Calculated properties

With DFT-r2SCAN, we obtain for Sc2Cu2Al2InSn (Cmmm) (+0.75% biaxial strain in the (100) plane) a longest distance from Sc to its first shell of neighbours of 2.961 Å and a strain normal to the (100) plane of -0.572 %.